Calculated properties

ScGdS₃ (Pnma, no. 62) was studied in r2SCAN, where its energy above the ground-state hull equals 0.0 meV/atom, its cohesive energy (E_coh) equals 5.67 eV atom⁻¹ and its calculated density equals 4.60 g/cm3.

Zn₄Sr₃Ba₃ (Amm2, no. 38) was studied in r2SCAN, where its energy above the ground-state hull equals 58 meV/atom, its cohesive energy (E_coh) equals 1.85 eV atom⁻¹ and its calculated density equals 4.11 g/cm3.